Simulation summary

We ran r2SCAN+SOC on Hf3In2Al in P4/mmm and found that its cell volume is 122.2 Å³ and its number of atoms in the cell is 6.
When TaNbSi2P2 in P4mm is calculated with r2SCAN, the cell volume (6 atoms) is 90.78 Å³.
We ran PET-OMat-S (machine-learned potential) on rock-salt GaAs in Fm-3m and found that its cell volume is 156.4 Å³ and its number of formula units Z is 4.
We ran r2SCAN on Sc4SnAsSe2 in P2/m and found that its cell volume (8 atoms) is 174.4 Å³.
When the barium gold nitride Ba₂AuN in No. 166 is calculated with r2SCAN, the cell volume (hexagonal axes, 12 atoms) is 338.4 Å³.
When the hafnium vanadium germanide Hf₂V₃Ge in No. 194 is calculated with r2SCAN, the cell volume is 201.2 Å³ and the number of formula units Z is 2.
We ran PBEsol on W5TaMo3 in Imm2 and found that its cell volume is 284.1 Å³ and its number of formula units Z is 2.
When Bi1 In2 P1 in No. 156 is calculated with MACE-MPA-0 (machine-learned potential), the cell volume is 130.3 Å³ and the number of atoms in the cell is 4.
When hexagonal-diamond germanium in No. 194 is calculated with PET-MAD-S 1.6 (machine-learned potential), the cell volume (4 atoms) is 92.12 Å³.
We ran CHGNet 0.3.0 (machine-learned potential) on MoNbAl₄ intermetallic in No. 3 and found that its cell volume is 285.5 Å³ and its number of formula units Z is 3.
When the scandium aluminum oxide ScAl₃O₆ in No. 187 is calculated with PBEsol, the cell volume is 101.4 Å³ and the number of formula units Z is 1.
We ran TM on the magnesium zirconium oxide Mg₂ZrO₄ in No. 12 and found that its cell volume is 180.9 Å³ and its number of formula units Z is 2.
When the vanadium manganese phosphide VMnP₂ in No. 31 is calculated with r2SCAN, the cell volume is 111.4 Å³ and the number of formula units Z is 2.
We ran MACE-MPA-0 (machine-learned potential) on ScGaO3 in C2/m and found that its cell volume is 242.7 Å³ and its number of atoms in the cell is 20.
When the strontium gallium oxide Sr₆Ga₂O in No. 225 is calculated with vdW-DF, the cell volume is 1198 Å³ and the number of formula units Z is 4.
We ran r2SCAN on Sr₃Al intermetallic in No. 63 and found that its cell volume (16 atoms) is 702.7 Å³ and its volume per atom is 43.92 Å³.